Calculated properties

Within r2SCAN+rVV10, Th2AmAs3 [Immm] is found to have a field gradient Vzz (Th) of 1.53 ×10²¹ V/m², a field gradient's asymmetry (Th) of 0.76, a quadrupole coupling size (Th) of 115 MHz and a highest NQR line (Th) of 31.7 MHz.
Within the RPA on the bulk modulus (on r2SCAN's orbitals), ZnGaAlTe$_{4}$ [I-4] is found to have a bulk modulus by the RPA of 37.4 GPa.
Within r²SCAN, Pd3Ag2Ga8 [P2/m] is found to have an electrons per atom (filled shells, Ga 4p) of 2.0 and a band centre from the Fermi level (filled shells, Ga 4p) of -3.79 eV.
LaCu$_{2}$Zn$_{4}$ [I4/mmm] was studied in r²SCAN, where its wavelength (dip in reflectance) equals 580 nm and its reflectance (dip in reflectance) equals 58 %.
Within r2SCAN+rVV10, the neutral $\mathrm{Va_{Te}}$ defect in PbY$_{2}$Te$_{4}$ [Pnma] (μ_Te at the Te-rich limit) is found to have a formation energy of 3.0 eV.
Within r²SCAN, BaSr$_{4}$Ca$_{2}$ [C2/m] is found to have a cohesive energy of 1.88 eV/atom.
Fd-3m zinc gallate (111) on top of Pnnm indium monosulfide (101) was studied in r2SCAN+rVV10, where its work of separation equals 1.85 J/m², its shortest distance across equals 2.14 Å and its interface dipole equals -1.23 eV.
Within r²SCAN, CaCu$_{4}$Ag$_{8}$ [I4/mmm] is found to have an elastic constant (C11) of 163 GPa, an elastic constant (C12) of 65.6 GPa, an elastic constant (C13) of 75.7 GPa, an elastic constant (C33) of 151 GPa, an elastic constant (C44) of 24.3 GPa and an elastic constant (C66) of 26.5 GPa.